Calculated properties

When MgCdTe2 (P-4m2, no. 115) (at 300 K) is calculated with r²SCAN+rVV10, the κ_ph ∥ a is 5.5 W/m-K, the κ_lat (b axis) is 5.5 W/m-K and the phonon thermal conductivity parallel to c is 4.8 W/m-K.
When InAlO3 (R-3, no. 148) (at 300 K) is calculated with r2SCAN, the lattice thermal conductivity κ_L is 13 W/m-K, the lattice thermal conductivity κ_pure of isotopically pure material is 13 W/m-K, the lattice thermal conductivity at a grain size of 100 nm is 7.0 W/m-K, the thermal diffusivity of the lattice is 4.6 mm²/s, the constant-volume heat capacity is 2.86 MJ/(m³ K) and the anharmonic phonon linewidth as a percentage of phonon frequency (weighted by heat capacity) is 1.4.
We ran r²SCAN+U on NaDyNiWO6 (P21) (at 600 K) and found that its lattice thermal conductivity κ_L is 2.4 W/m-K, its lattice thermal conductivity κ_pure of isotopically pure material is 2.4 W/m-K, its lattice thermal conductivity at a grain size of 100 nm is 1.9 W/m-K, its thermal diffusivity of the lattice is 0.70 mm²/s, its constant-volume heat capacity is 3.40 MJ/(m³ K) and its anharmonic phonon linewidth as a percentage of phonon frequency (weighted by heat capacity) is 5.4.
We ran r²SCAN+rVV10 on RbAuBr4 (P2_1/c, no. 14) (at 300 K) and found that its κ_ph ∥ a is 0.26 W/m-K, its κ_lat (b axis) is 0.31 W/m-K and its phonon thermal conductivity parallel to c is 0.31 W/m-K.
When CeHf7O16 (P-1, no. 2) (at 600 K) is calculated with r2SCAN, the lattice thermal conductivity κ_L is 2.9 W/m-K, the lattice thermal conductivity κ_pure of isotopically pure material is 2.9 W/m-K, the lattice thermal conductivity at a grain size of 100 nm is 2.6 W/m-K, the thermal diffusivity of the lattice is 0.91 mm²/s, the constant-volume heat capacity is 3.22 MJ/(m³ K) and the anharmonic phonon linewidth as a percentage of phonon frequency (weighted by heat capacity) is 4.3.
When CdAu2F8 (P4/mcc, no. 124) (at 300 K) is calculated with r2SCAN, the κ_ph ∥ a is 1.3 W/m-K, the κ_lat (b axis) is 1.3 W/m-K and the phonon thermal conductivity parallel to c is 1.9 W/m-K.
We ran r2SCAN on CaAl2S4 (Fddd, no. 70) (at 300 K) and found that its κ_ph ∥ a is 3.4 W/m-K, its κ_lat (b axis) is 2.4 W/m-K and its phonon thermal conductivity parallel to c is 1.5 W/m-K.
When BaSn3S6 (P2_1/m, no. 11) (at 300 K) is calculated with r²SCAN+rVV10, the κ_ph ∥ a is 1.0 W/m-K, the κ_lat (b axis) is 1.7 W/m-K and the phonon thermal conductivity parallel to c is 1.2 W/m-K.
We ran r²SCAN+rVV10 on SrYAgTe3 (P21/m) (at 300 K) and found that its κ_ph ∥ a is 1.2 W/m-K, its κ_lat (b axis) is 2.0 W/m-K and its phonon thermal conductivity parallel to c is 0.89 W/m-K.
We ran r2SCAN on rock-salt MgS (Fm-3m, no. 225) (at 300 K) and found that its lattice thermal conductivity κ_L is 17 W/m-K, its lattice thermal conductivity κ_pure of isotopically pure material is 18 W/m-K, its lattice thermal conductivity at a grain size of 100 nm is 11 W/m-K, its thermal diffusivity of the lattice is 8.0 mm²/s, its constant-volume heat capacity is 2.12 MJ/(m³ K) and its anharmonic phonon linewidth as a percentage of phonon frequency (weighted by heat capacity) is 1.3.
We ran r²SCAN+U+rVV10 on Cs2NaVCl6 (Fm-3m, no. 225) (at 300 K) and found that its lattice thermal conductivity κ_L is 0.90 W/m-K, its lattice thermal conductivity κ_pure of isotopically pure material is 0.91 W/m-K, its lattice thermal conductivity at a grain size of 100 nm is 0.77 W/m-K, its thermal diffusivity of the lattice is 0.62 mm²/s, its constant-volume heat capacity is 1.46 MJ/(m³ K) and its anharmonic phonon linewidth as a percentage of phonon frequency (weighted by heat capacity) is 5.2.
We ran r2SCAN on Y2BiO2 (I4/mmm, no. 139) (at 600 K) (remark: metallic, and in good metals electrons carry most of the heat; the lattice part leaves out scattering by electrons, so may be too high) and found that its lattice thermal conductivity κ_L is 2.1 W/m-K, its lattice thermal conductivity κ_pure of isotopically pure material is 2.1 W/m-K, its lattice thermal conductivity at a grain size of 100 nm is 2.0 W/m-K, its thermal diffusivity of the lattice is 1.1 mm²/s, its constant-volume heat capacity is 1.96 MJ/(m³ K) and its anharmonic phonon linewidth as a percentage of phonon frequency (weighted by heat capacity) is 6.0.
When Hf3Ge (P42/n) (at 600 K) is calculated with r2SCAN (remark: metallic, and in good metals electrons carry most of the heat; the lattice part leaves out scattering by electrons, so may be too high), the κ_ph ∥ a is 1.2 W/m-K, the κ_lat (b axis) is 1.2 W/m-K and the phonon thermal conductivity parallel to c is 1.5 W/m-K.
We ran r²SCAN+U on NiTeO4 (P21/c) (at 600 K) and found that its κ_ph ∥ a is 7.3 W/m-K, its κ_lat (b axis) is 7.7 W/m-K and its phonon thermal conductivity parallel to c is 11 W/m-K.
We ran r2SCAN on Cu2MnGeS4 (I-42m, no. 121) (at 600 K) and found that its κ_ph ∥ a is 3.0 W/m-K, its κ_lat (b axis) is 3.0 W/m-K and its phonon thermal conductivity parallel to c is 2.8 W/m-K.
We ran r2SCAN on LuScO3 (P6_3cm, no. 185) (at 300 K) and found that its lattice thermal conductivity κ_L is 9.4 W/m-K, its lattice thermal conductivity κ_pure of isotopically pure material is 9.4 W/m-K, its lattice thermal conductivity at a grain size of 100 nm is 5.3 W/m-K, its thermal diffusivity of the lattice is 3.7 mm²/s, its constant-volume heat capacity is 2.51 MJ/(m³ K) and its anharmonic phonon linewidth as a percentage of phonon frequency (weighted by heat capacity) is 2.0. Measurements on LuScO3 (cubic sesquioxide, Ia-3) find a thermal conductivity of 3.9 W/(m K) (single crystal, undoped).
We ran r2SCAN on GaTiSbO6 (P4_2nm, no. 102) (at 600 K) and found that its κ_ph ∥ a is 6.1 W/m-K, its κ_lat (b axis) is 6.1 W/m-K and its phonon thermal conductivity parallel to c is 6.9 W/m-K.
We ran r²SCAN+rVV10 on AgAlSiSe4 (I-4, no. 82) (at 300 K) and found that its lattice thermal conductivity κ_L is 2.2 W/m-K, its lattice thermal conductivity κ_pure of isotopically pure material is 2.2 W/m-K, its lattice thermal conductivity at a grain size of 100 nm is 1.3 W/m-K, its thermal diffusivity of the lattice is 1.4 mm²/s, its constant-volume heat capacity is 1.56 MJ/(m³ K) and its anharmonic phonon linewidth as a percentage of phonon frequency (weighted by heat capacity) is 2.0.
When CuInGeS4 (I-4, no. 82) (at 300 K) is calculated with r2SCAN, the lattice thermal conductivity κ_L is 7.8 W/m-K, the lattice thermal conductivity κ_pure of isotopically pure material is 7.9 W/m-K, the lattice thermal conductivity at a grain size of 100 nm is 3.5 W/m-K, the thermal diffusivity of the lattice is 4.7 mm²/s, the constant-volume heat capacity is 1.67 MJ/(m³ K) and the anharmonic phonon linewidth as a percentage of phonon frequency (weighted by heat capacity) is 1.9.
When MgNiFe4O8 (C2/m, no. 12) (at 300 K) is calculated with r²SCAN+U, the lattice thermal conductivity κ_L is 25 W/m-K, the lattice thermal conductivity κ_pure of isotopically pure material is 25 W/m-K, the lattice thermal conductivity at a grain size of 100 nm is 11 W/m-K, the thermal diffusivity of the lattice is 8.3 mm²/s, the constant-volume heat capacity is 3.01 MJ/(m³ K) and the anharmonic phonon linewidth as a percentage of phonon frequency (weighted by heat capacity) is 1.2.
When Cu2MgSnSe4 (P-42m, no. 111) (at 300 K) is calculated with r2SCAN, the κ_ph ∥ a is 5.4 W/m-K, the κ_lat (b axis) is 5.4 W/m-K and the phonon thermal conductivity parallel to c is 4.7 W/m-K.
We ran r2SCAN on Zr3N4 (Pnma, no. 62) (at 300 K) and found that its κ_ph ∥ a is 3.0 W/m-K, its κ_lat (b axis) is 8.0 W/m-K and its phonon thermal conductivity parallel to c is 4.0 W/m-K.
We ran r2SCAN on SrHg2O2Cl2 (P2_1/c, no. 14) (at 600 K) and found that its κ_ph ∥ a is 0.68 W/m-K, its κ_lat (b axis) is 0.66 W/m-K and its phonon thermal conductivity parallel to c is 0.62 W/m-K.
We ran r2SCAN on ZnRu2O6 (P321, no. 150) (at 300 K) and found that its lattice thermal conductivity κ_L is 11 W/m-K, its lattice thermal conductivity κ_pure of isotopically pure material is 11 W/m-K, its lattice thermal conductivity at a grain size of 100 nm is 5.7 W/m-K, its thermal diffusivity of the lattice is 3.5 mm²/s, its constant-volume heat capacity is 3.07 MJ/(m³ K) and its anharmonic phonon linewidth as a percentage of phonon frequency (weighted by heat capacity) is 1.6.
When Cu2Te2O5Br2 (P-4, no. 81) (at 600 K) is calculated with r2SCAN, the κ_ph ∥ a is 0.53 W/m-K, the κ_lat (b axis) is 0.53 W/m-K and the phonon thermal conductivity parallel to c is 0.75 W/m-K.
When KLa2TaO6 (C2/m) (at 600 K) is calculated with r2SCAN, the lattice thermal conductivity κ_L is 2.2 W/m-K, the lattice thermal conductivity κ_pure of isotopically pure material is 2.2 W/m-K, the lattice thermal conductivity at a grain size of 100 nm is 1.8 W/m-K, the thermal diffusivity of the lattice is 0.88 mm²/s, the constant-volume heat capacity is 2.47 MJ/(m³ K) and the anharmonic phonon linewidth as a percentage of phonon frequency (weighted by heat capacity) is 5.2.
We ran r²SCAN+U on DyCrO3 (Pnma) (at 600 K) and found that its κ_ph ∥ a is 4.7 W/m-K, its κ_lat (b axis) is 4.3 W/m-K and its phonon thermal conductivity parallel to c is 4.4 W/m-K.
When Ca2MnFeO5 (Pnma, no. 62) (at 600 K) is calculated with r²SCAN+U, the κ_ph ∥ a is 2.5 W/m-K, the κ_lat (b axis) is 2.4 W/m-K and the phonon thermal conductivity parallel to c is 2.7 W/m-K.
We ran r2SCAN on Ti2GaC MAX phase (P63/mmc) (at 600 K) (remark: metallic, and in good metals electrons carry most of the heat; by r2SCAN, their part is 50 W/(m K) at 300 K; the lattice part leaves out scattering by electrons, so may be too high) and found that its κ_ph ∥ a is 8.4 W/m-K, its κ_lat (b axis) is 8.4 W/m-K and its phonon thermal conductivity parallel to c is 5.8 W/m-K.
When InBr3 (C2/m, no. 12) (at 300 K) is calculated with r²SCAN+rVV10, the lattice thermal conductivity κ_L is 1.5 W/m-K, the lattice thermal conductivity κ_pure of isotopically pure material is 1.5 W/m-K, the lattice thermal conductivity at a grain size of 100 nm is 1.2 W/m-K, the thermal diffusivity of the lattice is 1.1 mm²/s, the constant-volume heat capacity is 1.30 MJ/(m³ K) and the anharmonic phonon linewidth as a percentage of phonon frequency (weighted by heat capacity) is 2.9.
We ran r2SCAN on MgZn7Se8 (F-43m) (at 300 K) and found that its lattice thermal conductivity κ_L is 13 W/m-K, its lattice thermal conductivity κ_pure of isotopically pure material is 13 W/m-K, its lattice thermal conductivity at a grain size of 100 nm is 6.1 W/m-K, its thermal diffusivity of the lattice is 7.6 mm²/s, its constant-volume heat capacity is 1.69 MJ/(m³ K) and its anharmonic phonon linewidth as a percentage of phonon frequency (weighted by heat capacity) is 0.90.
When BaYCuS3 (Cmcm) (at 300 K) is calculated with r2SCAN, the lattice thermal conductivity κ_L is 2.5 W/m-K, the lattice thermal conductivity κ_pure of isotopically pure material is 2.6 W/m-K, the lattice thermal conductivity at a grain size of 100 nm is 1.9 W/m-K, the thermal diffusivity of the lattice is 1.5 mm²/s, the constant-volume heat capacity is 1.67 MJ/(m³ K) and the anharmonic phonon linewidth as a percentage of phonon frequency (weighted by heat capacity) is 2.2.